According to r²SCAN+rVV10, cesium nickel iodide (CsNiI3) in P6_3/mmc (remark: not the ground state) has a unit cell volume (10 atoms) of 368.6 Å³.
At the MACE-MPA-0 (machine-learned potential) level, tin cadmium zinc oxide (SnCdZnO3) in Imm2 shows a unit-cell volume (Z = 2) of 192.5 Å³.
According to DFT (PBEsol), bismuth indate in Pna2_1 has a unit cell volume (Z = 4) of 279.7 Å³.
At the CHGNet 0.3.0 (machine-learned potential) level, In3AlSbP2As in Ima2 shows a volume of the unit cell of 875.8 Å³ and a number of formula units Z of 4.